Computed values

rhombohedral InLi8O6 (space group R-3)
functional: r2SCAN meta-GGA
magnetic moment per formula unit: 1.00 μB

cubic PtSrGe (space group P213)
functional: r2SCAN meta-GGA
magnetic moment per formula unit: 0.00 μB

monoclinic BF6P (space group P21/m)
functional: r²SCAN+rVV10
magnetic moment per formula unit: 0.00 μB

orthorhombic CuCo3La3 (space group Cmcm)
functional: r2SCAN meta-GGA
magnetic moment per formula unit: 0.00 μB